Simulation summary

LaLuScAg3 in I4/mmm | r²SCAN | volume of the unit cell (Z = 4) 551.6 Å³ | volume per atom 22.99 Å³
NdPd₆Au₅ in Immm, #71 | r²SCAN | volume of the unit cell 410.9 Å³ | number of atoms in the cell 24
Y2OI2 in C2/m | rev-vdW-DF2 | volume of the unit cell (20 atoms) 575.5 Å³
CaCd₂TeO₆ in R3, #146 | r²SCAN | volume of the unit cell (hexagonal axes) 391.7 Å³ | number of atoms in the cell 30 | volume per atom 13.06 Å³
CdGa₄Bi₄S in R3m, #160 | MACE-MPA-0 (machine-learned potential) | volume of the unit cell (hexagonal axes) 938.4 Å³ | number of atoms in the cell 30 | volume per atom 31.28 Å³
RbFeTc₂O₈ in P3̄m1, #164 | r²SCAN+U | volume of the unit cell 210.8 Å³ | number of formula units Z 1
InBPSb in R3m, #160 | rev-vdW-DF2 | volume of the unit cell (hexagonal axes) 240.8 Å³ | number of atoms in the cell 12
ordered In₀.₅Ga₀.₂₅Al₀.₂₅N in P3m1, #156 | PBEsol | volume of the unit cell 105.3 Å³ | number of atoms in the cell 8
Ca₆Se₃Te₂S in C2/m, #12 | PBEsol | volume of the unit cell 641.1 Å³ | number of formula units Z 2
CsInO₂ in P6₃/mmc, #194 | r²SCAN | volume of the unit cell (Z = 2) 135.7 Å³
NiCu₂ in I4/mmm, #139 | LDA | volume of the unit cell 62.92 Å³ | number of formula units Z 2 | volume per atom 10.49 Å³
Sr₂TiBiO₆ in P4/mmm, #123 | r²SCAN | volume of the unit cell 139.4 Å³ | number of formula units Z 1
BaAl2ZrO6 in P21/c | r²SCAN | volume of the unit cell (Z = 2) 273.3 Å³
Pb₂TeSe in Pmc2₁, #26 | rev-vdW-DF2 | volume of the unit cell 258.7 Å³ | number of formula units Z 2
RhCuAl₂ in P4/mmm, #123 | PBEsol | volume of the unit cell 52.13 Å³ | number of formula units Z 1
CaLuScTe₂Se₂ in P2/m, #10 | PBEsol | volume of the unit cell 197.7 Å³ | number of atoms in the cell 7
Hf3MoC4 in I4/mmm | HISS | volume of the unit cell (Z = 2) 186.8 Å³ | volume per atom 11.67 Å³
HfTi2W in F-43m | r²SCAN | volume of the unit cell 285.1 Å³ | number of atoms in the cell 16 | volume per atom 17.82 Å³
Ba3SrSi2O8 in Amm2 | HSE06 | volume of the unit cell 377.4 Å³ | number of formula units Z 2
yttrium chloride in C2/m, #12 | PBEsol | volume of the unit cell (16 atoms) 520.0 Å³
MgGdPtGe₂ in I4̄m2, #119 | PBEsol | volume of the unit cell 185.0 Å³ | number of atoms in the cell 10 | volume per atom 18.50 Å³
NiAs-type zirconium monotelluride | r²SCAN | volume of the unit cell (Z = 2) 96.53 Å³ | volume per atom 24.13 Å³
RbIrTe₂ in P3̄m1, #164 | PET-OMAD-S (machine-learned potential) | volume of the unit cell (Z = 1) 116.0 Å³
IrCoAl4 in Cmmm | MACE-MPA-0 (machine-learned potential) | volume of the unit cell (12 atoms) 191.9 Å³ | volume per atom 15.99 Å³
SrLu2Hf4S12 in P-31m | r²SCAN | volume of the unit cell (19 atoms) 479.2 Å³ | volume per atom 25.22 Å³
Ag2O in Fm-3m | r²SCAN | volume of the unit cell 186.4 Å³ | number of atoms in the cell 12
Ru₄Co₃Au₂ in Fmm2, #42 | PBEsol (remark: not the ground state) | volume of the unit cell (36 atoms) 476.7 Å³
CrPSeS₃ in C2/m, #12 | r²SCAN+rVV10 | volume of the unit cell (Z = 4) 511.7 Å³ | volume per atom 21.32 Å³
ordered BeZn₀.₅Cd₀.₅S₂ in Pm, #6 | PBEsol | volume of the unit cell (8 atoms) 140.7 Å³
FePd₄Co₄ in C2/m, #12 | EAM (force field) | volume of the unit cell (Z = 2) 234.2 Å³ | volume per atom 13.01 Å³
BaIrGa₂ in R3̄m, #166 | r²SCAN | volume of the unit cell (hexagonal axes, 12 atoms) 284.6 Å³
AgCuO in Cmme, #67 | PBE | volume of the unit cell 192.7 Å³ | number of atoms in the cell 12